cubic Ir3Bi3O11 (Pn-3, #201) by r2SCAN+Gutzwiller → m*/m_band (Gutzwiller approximation) 1.07, Gutzwiller rms local moment √⟨m_z²⟩ at the most magnetic site 1.34 Bohr magnetons